Calculated properties

tetragonal praseodymium oxytelluride (103)/zinc-blende zinc telluride (110) heterostructure by r2SCAN+rVV10 with HSE06 band edges (remark: 4f levels left out) -> valence offset (film less substrate) -0.375 eV, conduction offset (film less substrate) -0.163 eV
PbSr₂O₄ (space group No. 55), valence-band holes by r2SCAN + spin-orbit coupling -> Seebeck coefficient at 300 K (doping 1e+18 per cm³) 692 μV/K, Seebeck coefficient at 300 K (doping 1e+19 per cm³) 494 μV/K, Seebeck coefficient at 300 K (doping 1e+20 per cm³) 300 μV/K, Seebeck coefficient at 300 K (doping 1e+21 per cm³) 133 μV/K
HfTiSe2Te2 (space group P3m1) by HSE06+D3(BJ) -> volume 24 Å³/atom
ordered Hg₀.₂Cd₀.₈Se (space group No. 160) by r2SCAN+rVV10 and r2SCAN (remark: signs depend on the cell's orientation) -> piezoelectric stress coefficient (e15) -0.14 C/m², piezoelectric stress coefficient (e22) -0.21 C/m², piezoelectric stress coefficient (e31) -0.14 C/m², piezoelectric stress coefficient (e33) 0.27 C/m²
MnSn2(BO3)2 (space group C2/m) by DFT-HSE06 -> electronic permittivity 4.32, refractive index 2.08, birefringence 0.176, reflectance below the gap 0.123, electronic polarisability 18.1 Å³ per formula unit
Ru₂TiSi, thin film exposing the (110) face, slab thickness of about 15 Å by DFT-HSE06 -> density of states within about 0.2 eV of the Fermi level 0.197 states/eV per atom
Mg2SnO4 (space group Pbam) by DFT-r2SCAN -> isochoric specific heat at 298 K 0.563 J/(g K)
amorphous Zn₀.₆In₀.₂₄W₀.₁₆O₁.₄₄ by r2SCAN+rVV10 (remark: a learned potential made the glass; this method failed its lab check; its conductivities tend to be low) -> Allen-Feldman thermal conductivity (600 K) 0.793 W/(m K)
Cu3Al (space group Pmmn), (010) surface, ending in CuAl over 2 Cu by DFT-r2SCAN -> work function 4.4 eV
MgO (space group No. 225), Al_{Mg}-Sc_{Mg} by DFT-r2SCAN -> transition level above valence band (+2/+1) 5.02 eV
Al2Te2Se (space group Imm2) by DFT-HSE06 -> calculated band gap 2.7 eV
cubic perovskite URbO₃ by r2SCAN+U -> calculated band gap 2.4 eV
amorphous S₀.₆₃Ge₀.₃₇ by a learned potential -> density 2.830 g/cm³, number density 36.206 atoms/nm³, mean coordination 2.710
Heusler Fe2TiSn (space group Fm-3m), (110) surface, ending in Fe2TiSn over Fe2TiSn by DFT-r2SCAN -> work function 4.5 eV
Mg11Ir2 (space group I-43m) by DFT-r2SCAN -> nearest neighbours (Mg–Ir) 2.79 Å, nearest neighbours (Mg–Mg) 2.80 Å
Al₂CoO₄ (space group No. 62) by r2SCAN+U+rVV10 -> density 4.24 g/cm³, energy above competing phases 136 meV/atom; vs measured: Al2CoO4 (Fd-3m): density = 4370 kg/m³, or 4.37 g/cm³ (291 K)
Rh₆TaSc (space group No. 225) by DFT-r2SCAN -> plasma frequency 6.05 eV, rms Fermi velocity 6.03 ×10⁵ m/s, resistivity times mean free path 8.60 ×10⁻¹⁶ Ω m²
PdHf₄ (space group No. 139) by DFT-r2SCAN -> density of states within about 0.2 eV of the Fermi level 0.917 states/eV per atom
Ca₅B₃O₉F (space group No. 8), valence-band holes by HSE06 + spin-orbit coupling -> highest power factor over relaxation time (300 K) 12 ×10¹⁰ W/(m K² s), highest power factor over relaxation time (600 K) 13 ×10¹⁰ W/(m K² s), highest power factor over relaxation time (900 K) 12 ×10¹⁰ W/(m K² s)
Zr₃CoS₆ (space group No. 148) by DFT-r2SCAN -> site moments (Co) 1.83 μB
cubic MoNa₂O₄ by DFT-r2SCAN -> static permittivity 6; vs measured: static permittivity = 4.1 (α, ceramic, at 13.394 GHz, sintered at 660 °C)
La₃SbO₇ (space group No. 2) by DFT-r2SCAN -> elastic constant (C45) -4.7 GPa, elastic constant (C46) -5.1 GPa, elastic constant (C56) 8.2 GPa
CrZnN₂ (space group No. 33) by DFT-r2SCAN (remark: may be too low, without LO-TO splitting) -> highest phonon frequency 679 cm-1
In₂CrSbO₈ (space group No. 65), using the MoIn₂SbO₈ cell parameters by DFT-HSE06 -> calculated band gap 1.5 eV